{"compound": "groatite (NaCaMn2(HPO4)2(PO4))", "method": "r2SCAN+U", "magnetization M [Bohr magnetons per atom]": 0.00}
{"compound": "MgCd3SeTe3", "space_group": "Amm2, no. 38", "method": "MACE-MPA-0 (machine-learned potential)", "G_Hill [GPa]": 12.52, "aggregate Young's modulus Y (VRH) [GPa]": 33.57, "νH": 0.341, "longitudinal wave speed cL in a polycrystal [km s⁻¹]": 3.233, "polycrystalline shear wave velocity [km s⁻¹]": 1.589, "Debye characteristic temperature from elastic data [K]": 163.3}
{"compound": "TiRh2Zn", "space_group": "Pmmm, no. 47", "method": "PBEsol", "bulk modulus [GPa]": 210}
{"compound": "HfTiIr(110) surface", "space_group": "I4mm, no. 107", "method": "r2SCAN", "vacuum work function [eV]": 4.06}
{"compound": "CoPtRuO6", "space_group": "P-31c, no. 163", "method": "r2SCAN+U", "vibrational free energy at 50 K [meV per atom]": 69, "vibrational free energy at 100 K [meV per atom]": 68, "vibrational free energy at 200 K [meV per atom]": 60, "vibrational free energy at 298 K [meV per atom]": 45, "vibrational free energy at 600 K [meV per atom]": -36, "vibrational free energy at 1000 K [meV per atom]": -199}
{"compound": "MnNi5Pt2", "space_group": "Pbam, no. 55", "method": "r2SCAN", "manganese 3d density of states at the Fermi energy per eV per manganese atom": 0.22, "nickel 3d density of states at the Fermi energy per eV per nickel atom": 0.89, "platinum 5d density of states at the Fermi energy per eV per platinum atom": 0.34}
{"compound": "Rb2NpS4", "space_group": "I4/mmm, no. 139", "method": "r2SCAN+rVV10", "shear modulus G [GPa]": 13.5, "Young's modulus of elasticity [GPa]": 35.6, "Poisson ratio": 0.32, "ρ_calc [g/cm3]": 4.15, "bulk modulus [GPa]": 32.2, "Ranganathan–Ostoja-Starzewski anisotropy index": 6.4}
{"compound": "Sr3Pd2As4", "space_group": "C2/m, no. 12", "method": "r2SCAN", "elastic modulus c44 [GPa]": 30.2, "elastic modulus c55 [GPa]": 44.5, "elastic modulus c66 [GPa]": 29.0, "elastic modulus c15 [GPa]": -10.1, "elastic modulus c25 [GPa]": -19.5, "elastic modulus c35 [GPa]": -16.1}